Calculated properties

According to PBE, ZnNaP (space group P63/mmc, #194) has a unit cell volume (6 atoms) of 123.5 Å³. According to PET-OMat-S (machine-learned potential), BaSrCaFeO6 (space group P42/mmc) has a unit cell volume (20 atoms) of 280.1 Å³ and a volume per atom of 14.01 Å³. At the r²SCAN+rVV10 level, C4H7NO6P2S2 (space group P-1) shows a unit cell volume (44 atoms) of 463.3 Å³ and a volume per atom of 10.53 Å³. According to PBEsol, CoZr2 (space group I4/mcm, #140) has a unit cell volume of 211.6 Å³ and a number of atoms in the cell of 12. At the r2SCAN level, ZnHgGeS4 (space group I-4, #82) shows a unit cell volume of 315.1 Å³ and a number of formula units Z of 2. According to r²SCAN+rVV10, BiLiF6 (space group R-3, #148) has a unit cell volume (hexagonal axes) of 301.7 Å³, a number of formula units Z of 3 and a volume per atom of 12.57 Å³. At the r2SCAN level, GaInZn3N4 (space group P1, #1) shows a unit cell volume (54 atoms) of 708.5 Å³. According to PET-OMAD-S (machine-learned potential), Rh2Ge (space group P-62m) has a unit cell volume of 126.6 Å³ and a number of formula units Z of 3. At the PBE level, Ir4GeSi (space group P-6m2, #187) shows a unit cell volume of 85.88 Å³ and a number of formula units Z of 1. At the TM level, FeBiO3 (space group Pm, #6) (remark: not the ground state) shows a unit cell volume (Z = 1) of 66.77 Å³. At the r2SCAN level, Pb2K (space group Fd-3m, #227) shows a unit cell volume (Z = 8) of 847.4 Å³ and a volume per atom of 35.31 Å³. At the r2SCAN level, GePb3C3Sn (space group Pmm2, #25) shows a unit cell volume of 165.8 Å³ and a number of atoms in the cell of 8.